Computed values

- calcium nickel platinum phosphide (Ca2Ni3PtP4) in P-4m2: DFT (r2SCAN) plasma frequency ωp 3.59 eV, rms band velocity at the Fermi level 3.73 ×10⁵ m/s, ρ0λ product 16.8 ×10⁻¹⁶ Ω m², ħω_p,min 3.08 eV, maximum plasma frequency 3.82 eV, ρ0λ along the best axis 14.5 ×10⁻¹⁶ Ω m²
- Ti7SiN8 in Fm-3m: DFT (r2SCAN) dNN(Si–N) 1.94 Å, dNN(Ti–N) 2.10 Å